Computed values

| formula | space group | theory | result |
|---|---|---|---|
| Co2 In1 Re1 Sc8 Si2 Zr4 | Immm | DFT (r2SCAN) | unit cell volume 739.4 Å³; number of atoms in the cell 36 |
| InGa5Al2P8 | Cm | DFT (PBE) | unit cell volume 688.5 Å³; number of atoms in the cell 32 |
| P1 Rh1 S1 | Pca2₁ | DFT (r2SCAN) | unit cell volume 181.9 Å³; number of atoms in the cell 12 |
| ZrPtSi2 | Pmn21 | MACE-MPA-0 (machine-learned potential) | volume of the unit cell 125.8 Å³; number of formula units Z 2; volume per atom 15.72 Å³ |